r2SCAN run on trigonal Hf2CaP3 (No. 164) finished: volume = 20 Å³/atom
r2SCAN run on monoclinic Tc2Gd5O12 (No. 12) finished: principal component of the electric field gradient at the technetium site = 10.3 ×10²¹ V/m², (V_xx − V_yy)/V_zz at the Tc site = 0.67, absolute value of eQV_zz/h at the technetium nucleus = 32.2 MHz, highest Tc NQR frequency = 5.16 MHz
rev-vdW-DF2 run on tetragonal Ta3Se2 (No. 139) finished: depth of the highest occupied state below the vacuum level in an isolated layer = 3.92 eV, vacuum level difference across the freestanding monolayer = 0.00 eV, calculated bulk-to-monolayer band-gap widening = 0.00 eV, net magnetic moment per unit area of a freestanding monolayer = 0 μB per nm²
r2SCAN run on tetragonal ScLa2Si2 (No. 127) finished: d_NN(Si–Si) = 2.47 Å, NN Sc–Si separation = 3.00 Å, NN La–Si separation = 3.15 Å
HSE06 run on orthorhombic VNbS2 (No. 62) finished: calculated VBM–CBM gap = 0.0 eV
r2SCAN+rVV10 with HSE06 band edges run on InAl2Sb3 (Cc), Sb on Al's site, site 4a at 0.0 0.42 1.0, in the growth that favours it most finished: charge-state -4 formation energy (E_F at the VB maximum) = 8.50 eV
r2SCAN run on monoclinic InScLi2O4 (No. 10) finished: absolute value of eQV_zz/h at the indium nucleus = 73.9 MHz, highest In NQR frequency = 12.3 MHz
r2SCAN+rVV10 run on trigonal AlBiTeO6 (No. 149) finished: calculated VBM–CBM gap = 3.1 eV
r2SCAN run on HfTi5N4 (C2/m) finished: elastic modulus c46 = -13.6 GPa
r2SCAN run on orthorhombic Ga2TiZr3 (No. 65) finished: largest sphere-integrated spin magnetisation = 1.27 μB
r2SCAN run on tetragonal GaCo4 (No. 87), -3.6% equibiaxial strain in (001) (remark: doubtful) finished: volume = 11 Å³/atom
r2SCAN run on cubic AgCuMgLa (No. 216) finished: dip position in the reflection spectrum = 470 nm, reflectivity at the dip = 46 %